Computed values

We ran r2SCAN meta-GGA on Fr2RbCuF6 (Fm-3m) and found that its mean Bader charge on francium atoms is 0.94 e, its mean Bader charge on rubidium atoms is 0.90 e, its mean Bader charge on copper atoms is 1.74 e and its mean Bader charge on fluorine atoms is -0.75 e.
We ran r2SCAN+rVV10 on Br₅K₂La (Pnma, #62) and found that its mean Bader charge on potassium atoms is 0.85 e, its mean Bader charge on lanthanum atoms is 2.02 e and its mean Bader charge on bromine atoms is -0.74 e.
When AlCo₂Si (P4/mmm, #123) is calculated with r2SCAN meta-GGA, the mean Bader charge on cobalt atoms is -1.16 e, the mean Bader charge on aluminum atoms is 2.20 e and the mean Bader charge on silicon atoms is 0.12 e.
We ran r2SCAN meta-GGA on AsFeNi₆ (P4/mmm, #123) and found that its mean Bader charge on iron atoms is 0.55 e, its mean Bader charge on nickel atoms is -0.05 e and its mean Bader charge on arsenic atoms is -0.24 e.
We ran r2SCAN meta-GGA on Sc4Ga3Sn (Pmm2) and found that its mean Bader charge on scandium atoms is 1.48 e, its mean Bader charge on gallium atoms is -1.46 e and its mean Bader charge on tin atoms is -1.57 e.
We ran r2SCAN+rVV10 on Se₄Y₃ (C2/m, #12) and found that its mean Bader charge on yttrium atoms is 1.86 e and its mean Bader charge on selenium atoms is -1.39 e.
We ran r2SCAN meta-GGA on Cu₃MnSe₄ (P4̄3m, #215) and found that its mean Bader charge on copper atoms is 0.44 e, its mean Bader charge on manganese atoms is 0.98 e and its mean Bader charge on selenium atoms is -0.58 e.
We ran r2SCAN meta-GGA on Au₉Bi₂Sr (R3̄m, #166) and found that its mean Bader charge on strontium atoms is 1.52 e, its mean Bader charge on gold atoms is -0.27 e and its mean Bader charge on bismuth atoms is 0.47 e.
We ran r2SCAN meta-GGA on CaPtSi₃Y (Imm2, #44) and found that its mean Bader charge on calcium atoms is 1.41 e, its mean Bader charge on yttrium atoms is 1.70 e, its mean Bader charge on platinum atoms is -1.75 e and its mean Bader charge on silicon atoms is -0.45 e.
We ran r2SCAN+rVV10 on S₄Sb₂Sr (Cmcm, #63) and found that its mean Bader charge on strontium atoms is 1.55 e, its mean Bader charge on antimony atoms is 1.31 e and its mean Bader charge on sulfur atoms is -1.04 e.
We ran r2SCAN meta-GGA on Ni₃RuTi₄ (P4/mmm, #123) and found that its mean Bader charge on titanium atoms is 1.35 e, its mean Bader charge on nickel atoms is -1.21 e and its mean Bader charge on ruthenium atoms is -1.74 e.
When Ca₃Zn₂ (P4₂/mnm, #136) is calculated with r2SCAN meta-GGA, the mean Bader charge on calcium atoms is 1.14 e and the mean Bader charge on zinc atoms is -1.71 e.
We ran r2SCAN+rVV10 on BaBi₃Mg (Pbcm, #57) and found that its mean Bader charge on barium atoms is 1.24 e, its mean Bader charge on magnesium atoms is 1.51 e and its mean Bader charge on bismuth atoms is -0.92 e.
We ran r2SCAN+rVV10 on BiCoLa₃ (Cmmm, #65) and found that its mean Bader charge on lanthanum atoms is 1.01 e, its mean Bader charge on cobalt atoms is -1.38 e and its mean Bader charge on bismuth atoms is -1.65 e.
We ran r2SCAN meta-GGA on Ag₃S₄Ti (I4̄2m, #121) and found that its mean Bader charge on silver atoms is 0.51 e, its mean Bader charge on titanium atoms is 1.79 e and its mean Bader charge on sulfur atoms is -0.83 e.
When Co₄Si₁₀Y₅ (P4/mbm, #127) is calculated with r2SCAN meta-GGA, the mean Bader charge on yttrium atoms is 1.64 e, the mean Bader charge on cobalt atoms is -0.87 e and the mean Bader charge on silicon atoms is -0.47 e.
When Ba₂NpS₆Tl₃ (C2/m, #12) is calculated with r2SCAN+rVV10, the mean Bader charge on thallium atoms is 0.57 e, the mean Bader charge on barium atoms is 1.48 e, the mean Bader charge on neptunium atoms is 2.03 e and the mean Bader charge on sulfur atoms is -1.12 e.
We ran r2SCAN+U+rVV10 on K2PtCl6-type Br₆MoRb₂ and found that its mean Bader charge on rubidium atoms is 0.87 e, its mean Bader charge on molybdenum atoms is 1.73 e and its mean Bader charge on bromine atoms is -0.58 e.
We ran r2SCAN meta-GGA on O₁₂VY₆ (R3̄, #148) and found that its mean Bader charge on yttrium atoms is 2.23 e, its mean Bader charge on vanadium atoms is 2.41 e and its mean Bader charge on oxygen atoms is -1.32 e.
We ran r2SCAN+rVV10 on AcK₂SbTe₄ (P2/m, #10) and found that its mean Bader charge on potassium atoms is 0.79 e, its mean Bader charge on actinium atoms is 1.90 e, its mean Bader charge on antimony atoms is 0.75 e and its mean Bader charge on tellurium atoms is -1.06 e.
We ran r2SCAN+rVV10 on CIY (C2/m, #12) and found that its mean Bader charge on yttrium atoms is 1.86 e, its mean Bader charge on carbon atoms is -1.16 e and its mean Bader charge on iodine atoms is -0.70 e.
We ran r2SCAN+rVV10 on Rb₃Se₆Th₂Tl (C2/m, #12) and found that its mean Bader charge on rubidium atoms is 0.80 e, its mean Bader charge on thallium atoms is 0.51 e, its mean Bader charge on thorium atoms is 2.23 e and its mean Bader charge on selenium atoms is -1.23 e.
When As₂GeS₃Sc₆ (C2/m, #12) is calculated with r2SCAN meta-GGA, the mean Bader charge on scandium atoms is 1.66 e, the mean Bader charge on germanium atoms is -1.85 e, the mean Bader charge on arsenic atoms is -1.75 e and the mean Bader charge on sulfur atoms is -1.52 e.
When HfTe₆Tl₂U₂ (C2/m, #12) is calculated with r2SCAN+rVV10, the mean Bader charge on thallium atoms is 0.50 e, the mean Bader charge on uranium atoms is 1.67 e, the mean Bader charge on hafnium atoms is 1.82 e and the mean Bader charge on tellurium atoms is -1.03 e.
We ran r2SCAN meta-GGA on CCo₄Ga₂Mn₂ (I4/mmm, #139) and found that its mean Bader charge on manganese atoms is 0.59 e, its mean Bader charge on cobalt atoms is -0.10 e, its mean Bader charge on gallium atoms is 0.22 e and its mean Bader charge on carbon atoms is -1.25 e.
We ran r2SCAN meta-GGA on Pt2Ga (P63/mmc) and found that its mean Bader charge on platinum atoms is -0.48 e and its mean Bader charge on gallium atoms is 0.96 e.
We ran r2SCAN meta-GGA on cobalt monosilicide (C2/m, #12) and found that its mean Bader charge on cobalt atoms is -0.54 e and its mean Bader charge on silicon atoms is 0.54 e.
When AlBiCl₄Te (I4̄, #82) is calculated with r2SCAN+rVV10, the mean Bader charge on bismuth atoms is 1.06 e, the mean Bader charge on aluminum atoms is 2.46 e, the mean Bader charge on tellurium atoms is -0.28 e and the mean Bader charge on chlorine atoms is -0.81 e.
When BeFePt₂ (P4/mmm, #123) is calculated with r2SCAN meta-GGA, the mean Bader charge on iron atoms is 0.79 e, the mean Bader charge on platinum atoms is -1.21 e and the mean Bader charge on beryllium atoms is 1.63 e.
We ran r2SCAN meta-GGA on Au₄HfPd₇ (P1̄, #2) and found that its mean Bader charge on hafnium atoms is 1.92 e, its mean Bader charge on palladium atoms is -0.16 e and its mean Bader charge on gold atoms is -0.19 e.
We ran r2SCAN meta-GGA on Ba₂O₄PtRb (I4/mmm, #139) and found that its mean Bader charge on rubidium atoms is 0.79 e, its mean Bader charge on barium atoms is 1.56 e, its mean Bader charge on platinum atoms is 0.96 e and its mean Bader charge on oxygen atoms is -1.22 e.
When P₂Sn (Pa3̄, #205) is calculated with r2SCAN meta-GGA, the mean Bader charge on tin atoms is 1.15 e and the mean Bader charge on phosphorus atoms is -0.57 e.